Nb4CoAs (P4/mcc) by r2SCAN => interband ε2 (0.5 eV) 82, interband ε2 (0.75 eV) 50, interband ε2 (1 eV) 45, interband ε2 (1.25 eV) 40, interband ε2 (1.5 eV) 38, interband ε2 (2 eV) 32
CaAg4Ga2 (P42/mnm) by r2SCAN => interband ε2 (3 eV) 7.0, interband ε2 (5 eV) 5.0